Calculated properties

rhombohedral CaCu$_3$Mn$_3$RuO$_{12}$ (R$\bar{3}$) by r2SCAN+U → G 104 GPa, Young modulus 267 GPa, Poisson's coefficient ν 0.28, ρ 5.90 g/cm^3, bulk modulus (K) 202 GPa, universal anisotropy factor A$_U$ 0.02
tetragonal YbCr$_4$Al$_8$ (I4/mmm) by r²SCAN → G 80.7 GPa, Young modulus 186 GPa, Poisson's coefficient ν 0.15, ρ 4.69 g/cm^3, bulk modulus (K) 89.7 GPa, universal anisotropy factor A$_U$ 0.11
tetragonal MnNi$_6$Zn (P4/mmm) by r²SCAN → G 90.0 GPa, Young modulus 233 GPa, Poisson's coefficient ν 0.30, ρ 8.87 g/cm^3, bulk modulus (K) 192 GPa, universal anisotropy factor A$_U$ 1.4
orthorhombic Ta$_3$Fe$_6$ZnGeSb (Imm2) by r²SCAN → G 96 GPa, Young modulus 242 GPa
hexagonal LaPdHg (P$\bar{6}$2m) by r²SCAN → G 25 GPa, Young modulus 69 GPa
monoclinic Ag$_2$MgP$_2$S$_6$ (C2/c) by r2SCAN+rVV10 → G 18.3 GPa, Young modulus 47.7 GPa, Poisson's coefficient ν 0.31, ρ 3.60 g/cm^3, bulk modulus (K) 34.3 GPa, universal anisotropy factor A$_U$ 3.7
tetragonal ZrPt$_8$ (I4/mmm) by r²SCAN → G 84.8 GPa, Young modulus 229 GPa, Poisson's coefficient ν 0.35, ρ 19.4 g/cm^3, bulk modulus (K) 254 GPa, universal anisotropy factor A$_U$ 0.36
orthorhombic dihydroxyaluminum sodium carbonate (NaAl(CO$_3$)(OH)$_2$) (Imma) by r²SCAN → G 24 GPa, Young modulus 65 GPa
tetragonal Sc$_2$Ti$_2$O$_5$Se$_2$ (I4/mmm) by r²SCAN → G 38.9 GPa, Young modulus 91.1 GPa, Poisson's coefficient ν 0.17, ρ 4.13 g/cm^3, bulk modulus (K) 25.5 GPa, universal anisotropy factor A$_U$ 6.0
UPt3 (P63/mmc) by r²SCAN → G 42.3 GPa, Young modulus 119 GPa, Poisson's coefficient ν 0.40, ρ 19.2 g/cm^3, bulk modulus (K) 204 GPa, universal anisotropy factor A$_U$ 0.39; vs experiment: density = 19.4 g/cm³ (hexagonal, from lattice parameters), bulk modulus = 208 GPa (hexagonal, adiabatic, approximate)
Ni3Sn2 (Pnma) by r²SCAN → G 68.1 GPa, Young modulus 177 GPa, Poisson's coefficient ν 0.30, ρ 9.25 g/cm^3, bulk modulus (K) 147 GPa, universal anisotropy factor A$_U$ 0.10
triclinic Ag$_2$NiGeS$_4$ (P1) by r²SCAN → G 17.3 GPa, Young modulus 47.6 GPa, Poisson's coefficient ν 0.38, ρ 4.74 g/cm^3, bulk modulus (K) 64.2 GPa, universal anisotropy factor A$_U$ 1.2
Ti2Se9 (P-1) by r2SCAN+rVV10 → G 10.4 GPa, Young modulus 26.3 GPa, Poisson's coefficient ν 0.27, ρ 4.74 g/cm^3, bulk modulus (K) 15.8 GPa, universal anisotropy factor A$_U$ 2.1
hexagonal Nb$_3$TeI$_7$ (P6$_3$mc) by r2SCAN+rVV10 → G 17.8 GPa, Young modulus 44.0 GPa, Poisson's coefficient ν 0.24, ρ 6.06 g/cm^3, bulk modulus (K) 24.4 GPa, universal anisotropy factor A$_U$ 3.0
triclinic MnGa$_2$TeS$_3$ (P1) by r²SCAN → G 21.9 GPa, Young modulus 55.8 GPa, Poisson's coefficient ν 0.28, ρ 4.07 g/cm^3, bulk modulus (K) 40.7 GPa, universal anisotropy factor A$_U$ 1.4
orthorhombic Ti$_4$GaAl$_3$ (Pmmm) by r²SCAN → G 78.2 GPa, Young modulus 192 GPa, Poisson's coefficient ν 0.23, ρ 4.46 g/cm^3, bulk modulus (K) 117 GPa
CsFe2P4 (Fddd) by r²SCAN → G 44 GPa, Young modulus 105 GPa
monoclinic C$_2$HAg$_2$ClN$_2$S$_2$ (P2$_1$/c) by r2SCAN+rVV10 → G 6.7 GPa, Young modulus 18.5 GPa, Poisson's coefficient ν 0.39, ρ 3.73 g/cm^3, bulk modulus (K) 23.8 GPa, universal anisotropy factor A$_U$ 5.1
Ti2VTe4 (C2/m) by r2SCAN+rVV10 → G 38.3 GPa, Young modulus 93.9 GPa, Poisson's coefficient ν 0.23, ρ 6.36 g/cm^3, bulk modulus (K) 56.9 GPa, universal anisotropy factor A$_U$ 0.32
ErRu2Si2 (I4/mmm, no. 139) by r²SCAN → G 86 GPa, Young modulus 221 GPa
tetragonal ThPt$_2$Ge$_2$ (P4/nmm) by r²SCAN → G 46 GPa
monoclinic CsAg$_2$CdAlS$_4$ (P2/c) by r2SCAN+rVV10 → G 7 GPa, Young modulus 18 GPa
tetragonal CaIrSi$_3$ (I4mm) by r²SCAN → G 47.3 GPa, Young modulus 125 GPa, Poisson's coefficient ν 0.32, ρ 6.08 g/cm^3, bulk modulus (K) 117 GPa, universal anisotropy factor A$_U$ 0.26
tetragonal Ca$_4$Au$_3$As (I4/mmm) by r²SCAN → G 26.3 GPa, Young modulus 68.1 GPa, Poisson's coefficient ν 0.30, ρ 7.31 g/cm^3, bulk modulus (K) 55.6 GPa, universal anisotropy factor A$_U$ 0.13
rhombohedral NaVS$_2$ (R3m) by r²SCAN → G 33.0 GPa, Young modulus 84.0 GPa, Poisson's coefficient ν 0.27, ρ 3.15 g/cm^3, bulk modulus (K) 61.1 GPa, universal anisotropy factor A$_U$ 0.54
tetragonal Mn$_3$Co$_4$Si (I4/mmm) by r²SCAN → G 127 GPa, Young modulus 319 GPa
triclinic Ga$_2$Al$_3$SeI$_9$ (P1) by r²SCAN → G 2 GPa, Young modulus 6 GPa
tetragonal CaCu$_2$O$_4$ (I4$_1$/a) by r²SCAN → G 60 GPa, Young modulus 156 GPa
tetragonal V$_4$Mo$_3$Cr (P4/mmm) by r²SCAN → G 63.9 GPa, Young modulus 173 GPa, Poisson's coefficient ν 0.35, ρ 8.10 g/cm^3, bulk modulus (K) 194 GPa, universal anisotropy factor A$_U$ 1.5
orthorhombic CrFe$_6$Al$_5$ (Cmmm) by r²SCAN → G 74.2 GPa, Young modulus 182 GPa, Poisson's coefficient ν 0.23, ρ 5.80 g/cm^3, bulk modulus (K) 109 GPa, universal anisotropy factor A$_U$ 2.7
tetragonal V$_2$Fe$_5$ (I4/mmm) by r²SCAN → G 82.3 GPa, Young modulus 210 GPa, Poisson's coefficient ν 0.28, ρ 7.47 g/cm^3, bulk modulus (K) 155 GPa, universal anisotropy factor A$_U$ 0.13
cubic La$_4$Ir$_3$ (I$\bar{4}$3d) by r2SCAN+rVV10 → G 21 GPa, Young modulus 59 GPa